Calculated properties

AlCu₂YSr₂O₇ in Ima2; r²SCAN and HSE06; longitudinal piezoelectric e constant maximised over direction: 0.59 C/m²; largest longitudinal piezoelectric charge coefficient: 2.8 pC/N; maximum piezoelectric strain constant in shear: 4.9 pC/N; magnitude of dh: 0.3 pC/N; maximum longitudinal piezoelectric voltage coefficient g33*: 18.5 mV m/N; largest electromechanical coupling k_t²: 0.9 %
LaSn2Ge in P4/mmm; r²SCAN; imaginary part of the interband dielectric function at 3 eV: 12; imaginary part of the interband dielectric function at 5 eV: 6.0
VMg₂O₃ in I4/mmm; r²SCAN; shear modulus of elasticity: 125 GPa; Young's modulus of elasticity: 303 GPa
Cu2Ge2SSe3 in Cmmm; PBEsol+D3(BJ); electronic DOS in a window of about ±0.2 eV centered on the Fermi energy: 0.507 states/eV per atom
Ag₃GeF₆ in Pnnm; r²SCAN; elastic stiffness C11: 80.8 GPa; elastic stiffness C12: 33.8 GPa; elastic stiffness C13: 53.5 GPa; elastic stiffness C22: 101 GPa; elastic stiffness C23: 50.8 GPa; elastic stiffness C33: 66.7 GPa
ordered Hf₀.₅Zr₁.₅SnN in P3m1; mBEEF; volume: 16.8 Å3/atom
Sn₇La₃ in Cmmm; r²SCAN; temperature coefficient of resistivity at room temperature: 0.34 % per K; electrical resistivity at 77 K: 20 μΩ cm; ρ_wire (8 nm, 300 K, best of three axes): 86 μΩ cm; current-weighted carrier mean free path ℓ (300 K): 3.4 nm; Drude momentum relaxation time at room temperature: 4.8 fs; electronic contribution to the thermal conductivity at room temperature (Wiedemann–Franz law): 8.8 W/m·K
Hg₂Ag₂BaO₄ in P4/nbm; r²SCAN; constant-volume specific heat capacity at 298 K: 0.239 J/(g K)
Sn(100) on TaC(110) (rock salt structure); r²SCAN+rVV10; interface separation energy: 2.65 J m⁻²; metal–substrate work of adhesion Wa (not exceeding 2σ_metal): 1.19 J m⁻²; θc: 0 °; interface spacing: 2.30 Å
IrHf₃Si₃ in C2/m; r²SCAN; (ρλ)_max (worst transport axis): 27.9 ×10⁻¹⁶ Ω m²
C₁₆H₁₈N₄Na₂O₁₂V₂ in P-1; r²SCAN+rVV10; average electron effective mass: 0.95 m_0
ordered Mg₀.₂₅Hg₀.₇₅S₀.₅Te₀.₅ in Pm; SG4; volume: 29.2 Å3/atom